- SrCaF4 in P4/mmm, -3% biaxial strain in the (001) plane, other dimensions held: r2SCAN+D4 calculated smallest direct gap 7.894 eV